Simulation summary

Pd2LaMgGe2 (space group P-3m1) by PBEsol → minimum optical phonon frequency ω_min at the Γ point (imaginary modes negative) 63.35 cm-1
stack with a mixed oxide of lutetium (75%) and beryllium (25%) between amorphous SiO2 and amorphous HfO2 by r2SCAN (remark: a learned potential made the glass) → change in threshold voltage -0.246 V, added thickness 2.12 Å, excess energy per cation over the crystalline oxide 0.248 eV
Ga2Ni4La2Ca (space group C2/m) by r2SCAN → enthalpy of formation -0.45 eV/atom
Bi2OS2 (space group Cmc21), (100) surface, ending in Bi2OS2 over Bi2OS2 by r2SCAN → change in distance of the outermost O atoms from the slab midplane on relaxation -0.09 Å